| crystal | symmetry | functional | result |
|---|---|---|---|
| zinc-blende CdTe | F-43m | DFT-PBE | volume of the conventional unit cell (Z = 4) 286.9 Å³; volume per atom 35.86 Å³ |
| Li₃Ag₂O₄ | C2/m | DFT-PBEsol | volume of the conventional unit cell 196.7 Å³; number of formula units Z 2 |